IrNiHf (#194) by r2SCAN => small-sphere absorption in water over the 400–700 nm range 12 μm²/μm³, small-sphere absorption in water over the 700–1350 nm range 5.9 μm²/μm³